First-principles data

Within r2SCAN+U, Ni₁₃OsO₁₄ (#148) is found to have a total magnetic moment per formula unit of 2.00 μB.